We ran DFT-r2SCAN on VWNi6 [Pmm2] and found that its K0 is 254 GPa.

We ran DFT-r2SCAN on Co₁₇Ni₁₂ [I4̄3m] and found that its largest site-resolved magnetic moment is 2.04 Bohr magnetons, its μ0M is 1.48 T, its absolute DOS spin polarization at EF is 72 % and its energy of the lowest non-ferromagnetic order relative to the ferromagnetic state is 32 meV per magnetic atom.

When CaRu2Si2 [I4/mmm] is calculated with DFT-r2SCAN, the size of the Ru NMR quadrupolar coupling CQ is 107 MHz, the highest Ru NQR frequency is 32.2 MHz, the principal component of the electric field gradient at the silicon site is 2.69 ×10²¹ V/m² and the asymmetry parameter of the electric field gradient at Si is 0.00.

When LiCeBi₂ [P4/nmm] is calculated with r2SCAN+rVV10, the volume is 27.4 Å³/atom.

We ran DFT-r2SCAN on Pd₂HfGe [Cmcm] and found that its mean atoms-in-molecules (AIM) charge on Pd is -0.80 e, its mean atoms-in-molecules (AIM) charge on Hf is 1.79 e and its mean atoms-in-molecules (AIM) charge on Ge is -0.19 e.

We ran r2SCAN+U on Ca₂VO₃ [P3̄m1] (T/K = 600) and found that its phonon thermal conductivity in the a direction inside one 100 nm grain is 9.4 W/(m K), its phonon thermal conductivity in the b direction inside one 100 nm grain is 9.4 W/(m K) and its intragrain lattice thermal conductivity along c for a grain size of 100 nm is 7.1 W/(m K).

We ran DFT-r2SCAN on MgMnPt6 [P4/mmm] and found that its K0 is 216 GPa.

When AgAlO2 [P63/mmc] (+2.25% shear strain between [11-20] and [0001]) is calculated with DFT-r2SCAN, the average nearest-neighbor distance ⟨dNN⟩ is 1.965 Å, the minimum distance from Ag to its nearest neighbors is 2.110 Å and the maximum first-shell bond length around silver is 2.110 Å.